{"compound": "RuAs", "space_group": "Pnma", "method": "derived from VASP (r2SCAN) and from the RPA on formation and cohesion (on r2SCAN's orbitals)", "excess of the RPA's formation energy over the functional's [eV per atom]": 0.00}
{"compound": "HfPt6In", "space_group": "Fm-3m", "method": "derived from VASP (r2SCAN) and from the RPA on formation and cohesion (on r2SCAN's orbitals)", "excess of the RPA's formation energy over the functional's [eV per atom]": 0.01}